Q: What does r2SCAN+rVV10, against HSE06's band edges give for the S_i defect in Bi2Se3 in C2/m, #12?
A: The defect's acceptor level, above the valence-band top is 0.64 eV and the defect's deepest level, from the nearer band edge is 0.21 eV.